rVV10 gives O4Sn3Zn (space group Amm2, #38) a hole effective mass (harmonic mean over directions) of 0.856 mₑ, a G_VRH of 18.39 GPa, a Hill Young's modulus EH of 46.67 GPa and a Hill-averaged Poisson ratio of 0.269.
PBEsol predicts that Al7PSb6 (space group I-4m2) has a hole effective mass (harmonic mean over directions) of 0.193 mₑ, a G_VRH of 30.41 GPa, a Hill Young's modulus EH of 77.51 GPa, an elastic constant C11 of 104.1 GPa and an elastic constant C12 of 25.52 GPa.
GLLB-SC predicts that As4Pb2SiSn (space group I-4, #82) (remark: doubtful) has a hole effective mass (harmonic mean over directions) of 0.563 mₑ.
r2SCAN gives In2N4ScY (space group P-42m, #111) a hole effective mass (harmonic mean over directions) of 1.016 mₑ, a highest Gamma-point phonon wavenumber of the calculated cell of 614.0 cm⁻¹ and an E_mix (ref. YSc3N4 and YIn3N4, both P-43m) of -0.753 meV per atom.
TASK predicts that BiSe3Si (space group P-31m, #162) has a hole effective mass (harmonic mean over directions) of 0.830 mₑ.
r2SCAN gives NiAs-type BaO (space group P63/mmc) (at 4 GPa) (remark: doubtful: two programs disagree under PBEsol) a hole effective mass (harmonic mean over directions) of 1.102 mₑ.
r2SCAN gives Be3CdHg3S7 (space group R3m, #160) (uniaxial [0001] strain of -0.5%) a hole effective mass (harmonic mean over directions) of 0.380 mₑ, a strain energy per atom of 0.211 meV per atom and a uniaxial normal stress (compression negative) of -0.635 GPa.
r2SCAN gives BaP10Si7 (space group P1, #1) a hole effective mass (harmonic mean over directions) of 1.238 mₑ.
N12 predicts that Sr3Sc2O5Se (space group P4/mmm) (remark: doubtful) has a hole effective mass (harmonic mean over directions) of 0.978 mₑ.
rSCAN gives Li2PbSSe2 (space group Cmc21) a hole effective mass (harmonic mean over directions) of 0.914 mₑ.
vdW-DF2 predicts that AlGaTe3 (space group Imm2, #44) (m/n superlattice, m = 1, n = 1) has a hole effective mass (harmonic mean over directions) of 0.331 mₑ.
LDA predicts that CaH6MgSr (space group P-3m1, #164) (m/n superlattice, m = 2, n = 2) has a hole effective mass (harmonic mean over directions) of 0.386 mₑ.
r2SCAN+D3(BJ)-ATM predicts that SrCaCdTeO6 (space group Cm) has a hole effective mass (harmonic mean over directions) of 1.415 mₑ.
TASK predicts that GeH12SiSr2 (space group R-3m, #166) (remark: doubtful) has a hole effective mass (harmonic mean over directions) of 0.973 mₑ.
EV93 predicts that C4O2Se4 (space group P21/c, #14) (+1.5% isotropic strain within the (010) plane) has a hole effective mass (harmonic mean over directions) of 4.503 mₑ.
When unstrained SeZn (zincblende, F-43m) is measured, the hole mass is 0.6 m_e (300 K). r2SCAN gives wurtzite SeZn (space group P63mc, #186) ([11-20] axis strained by +3%, remaining dimensions unchanged) a hole effective mass (harmonic mean over directions) of 0.350 mₑ, a strain energy per atom of 6.487 meV per atom and a uniaxial normal stress (compression negative) of 2.971 GPa.